MnSb4O12 (P1) | r2SCAN+U | Néel temperature TN: 2.5 K | T_MFA: 5.7 K | TCW: -6.9 K | bandwidth of the spin-wave dispersion: 1.1 meV | spin-wave velocity vsw (maximum): 0.65 km/s | spin-wave velocity along the slowest direction: 0.08 km/s
ScAsS (P4/nmm) | PET-OMat-S (machine-learned potential) | lowest optical phonon frequency at Γ (imaginary shown as negative): 81.83 cm^-1
silica (R-3m) | r2SCAN+rVV10 | energy gain upon hole self-trapping: 0.42 eV | position of the hole polaron level relative to the valence band edge: 1.72 eV
CeEuAgSi3 (Fmmm), 151Eu Mössbauer parameters | r2SCAN | isomer shift (IS) at the Eu site relative to EuF3: -9.3 mm/s
Ag3Al5 (Cm), +2% biaxial strain in (001), no Poisson relaxation | PBEsol | density of states within about 0.2 eV of the Fermi energy: 0.283 states/eV per atom | ΔE vs. the undeformed cell: 8.988 meV/atom | average in-plane stress (tensile positive): 4.153 GPa
SrLaMgRuO6 (Pc) | r2SCAN | effective mass of electrons: 22.00 m0
antimony selenide (P21/c), T = 300 K | r2SCAN+rVV10 | v_median of heat carriers along the axis of smallest κ: 0.96 km/s | median phonon lifetime (heat-carrying modes, minimum-κ direction): 20 ps
FePbGe (P42/mcm) | PBEsol | mean atomic volume: 17.5 Å³ per atom
BaScOsO6 (P312) | r2SCAN | density of states at the Fermi level: 0.34 per eV per atom
BaSrAl4 (Imm2) | HSE06 | calculated E_gap: 0.00 eV
Zn13Ga3 (Amm2) | r2SCAN | interband contribution to ε2 at 3 eV: 18 | interband contribution to ε2 at 5 eV: 4.0
melt-quenched amorphous Hf0.68Nb0.21Bi0.11Ox | r2SCAN+rVV10 (remark: a learned potential made the glass) | ρ: 8.071 g cm⁻³ | Young's modulus: 117.627 GPa | avg. CN of cations: 6.113 | average nearest-neighbor bond length: 2.099 angstrom | energy of formation ΔEf: -3.310 eV atom⁻¹
Zr2Au (C2/m) | r2SCAN | interband contribution to ε2 at 3 eV: 15 | interband contribution to ε2 at 5 eV: 7.4
MgPd2Ga (Cmcm) | r2SCAN | heat of formation: -0.70 eV atom⁻¹
LaCu2In5 (Immm) | r2SCAN | average Bader charge of La: 1.47 e | average Bader charge of Cu: -0.50 e | average Bader charge of In: -0.09 e
Cu2Cr3HfS8 (Pmna) | r2SCAN | calculated E_gap: 0.00 eV
KNa2TlBrCl3 (Pm) | HSE06 | cell length a: 7.436 angstrom | unit cell dimension b: 4.297 angstrom | unit cell dimension c: 7.616 angstrom | mass density: 3.430 g cm⁻³ | average nearest-neighbor distance: 2.964 angstrom | lattice parameter β (conventional cell): 108.9 deg
Sr2YMoO6 (C2/m) | HSE06 | size of the largest magnetic moment inside any molybdenum atomic sphere: 0.51 Bohr magnetons
ordered Hf0.5Zr0.5O2 (Pc), Sr incorporated on the Hf sublattice (Sr_Hf), alloy in an ordered configuration | HSE06 | (-2/0) charge transition level above the VBM: 1.19 eV | (-2/0) charge transition level below the CBM: 4.40 eV
Dy2ZnS4 (Pnma), Mg on Dy's site, site 4a at 0 0 0, in the growth that favours it most | r2SCAN with HSE06 band edges | E_form at the VBM (q = +3): 0.45 eV | E_form at the VBM (q = +2): 1.06 eV | E_form at the VBM (q = +1): 1.63 eV | E_form at the VBM (q = 0): 1.34 eV | E_form at the VBM (q = -1): 1.77 eV
YSi3O (P-3m1) | r2SCAN | heat of formation: -1.41 eV atom⁻¹
Ru4Ni2Pd3 (Immm) | MACE-MPA-0 (machine-learned potential) (remark: without LO-TO splitting) | maximum zone-center phonon frequency (no LO-TO splitting): 178 cm^-1
BaMg2Au4Zn (R-3m) | r2SCAN | mean imaginary part of the interband dielectric function from 800 to 2500 nm: 32
Ti4CrMn5 (P4/mmm) | r2SCAN | Ti 3d projected DOS at the Fermi level (states/eV per Ti atom): 0.62 | Cr 3d projected DOS at the Fermi level (states/eV per Cr atom): 0.46 | Mn 3d projected DOS at the Fermi level (states/eV per Mn atom): 0.77